Calculated properties

Crystal & Symmetry & Method & Result \\
\hline
tetragonal Sc₄Mg₃ & I4/mmm & r2SCAN & resistivity times mean free path along worst axis 432 ×10⁻¹⁶ Ω m² \\
rhombohedral ScZr₂NbZn₈ & R3m & r2SCAN & resistivity times mean free path along worst axis 34.7 ×10⁻¹⁶ Ω m² \\
δ-Ni₃Sb & - & r2SCAN & resistivity times mean free path along worst axis 12.0 ×10⁻¹⁶ Ω m² \\
Sc4Ge2Sb & I-42d & r2SCAN & resistivity times mean free path along worst axis 43.3 ×10⁻¹⁶ Ω m²; spin polarisation of current 80 % \\